DFT results

compound	symmetry	theory	remark	net magnetic moment [μB per formula unit]
OsLa₂Li	#225	r2SCAN+rVV10	-	0.00
SrZr2O5	P1	DFT-r2SCAN	-	0.00
Pt₃RhNi₆	#11	DFT-r2SCAN	-	7.42
BaLaCuGaO5	Fmm2	DFT-r2SCAN	-	0.00
InTaS3I	Pca21	r2SCAN+rVV10	the magnetic order is undecided	0.65
Sn₂In₂Au₅AgPd₁₀	#12	DFT-r2SCAN	-	0.00
Ga₅AlCo₄Rh₂	#139	DFT-PBEsol	another spin order may be lower	0.82
Ni₃Fe₅	#65	DFT-r2SCAN	-	16.20
YCr2Ge2	I4/mmm	DFT-r2SCAN	-	0.00
wurtz-stannite CdCu₂SiSe₄	-	r2SCAN+rVV10	-	0.00
Rb₂NaYB₂O₆	#164	DFT-HSE06	-	0.00
Bi6TaO12	R-3	DFT-r2SCAN	-	0.00
Cr₃CsS₅	#12	DFT-PBE	-	3.00
AgPd₃Ni	#15	DFT-HSE06	another spin order may be lower	1.9
GaCuF₆	#12	r2SCAN+rVV10	-	0.00
ZnCo₂MnN	#123	DFT-r2SCAN	-	5.88
Sc2MgHg	Fm-3m	DFT-r2SCAN	the magnetic order is undecided	0.00
InVRu₂	#225	DFT-r2SCAN	-	0.00
ThMnNi4	P-62m	DFT-r2SCAN	-	4.79
AlMg₂CaN₃	#186	r2SCAN+rVV10	-	0.00
CoLaN	#63	DFT-r2SCAN	-	0.00
Ti4CoIr	P42/mmc	DFT-r2SCAN	-	0.09
Al₅NiRh₆	#65	PBEsol+SOC	other calculations of this phase find no net moment	0.85
Ni₁₀ScCa	#47	DFT-r2SCAN	-	4.41
LaFeSnO5	P21	r2SCAN+U+rVV10	-	0.00
L12 Ir₃Ta	#221	DFT-r2SCAN	-	0.00
Ga₂BaGeTe₅	#6	DFT-r2SCAN	-	0.00
Fe₂GeO₅	#44	r2SCAN+U	-	0.00
Mn5AgGe4	P31m	DFT-r2SCAN	the magnetic order is undecided	0.00
CaC₆	#191	DFT-r2SCAN	-	0.00
Ba₃BO₄F	#140	DFT-r2SCAN	-	0.00
FeCl₂	#166	DFT-HSE06	other calculations of this phase find no net moment	4.00